DFT (PBEsol) run on KNa2CuO2 (I4mm), pressure: 8 GPa finished: lowest Γ-point phonon frequency excluding acoustic modes (imaginary reported as negative) = 125.8 cm-1